Calculated properties

compound & symmetry & method & remark & result \\
\hline
β-Mn2V2O7 & - & DFT-r2SCAN & not the ground state & unit-cell volume (22 atoms) 272.6 Å³ \\
KTlBa2Br6 & R3 & DFT-HSE06 & - & unit-cell volume (hexagonal axes) 1310 Å³; number of formula units Z 3 \\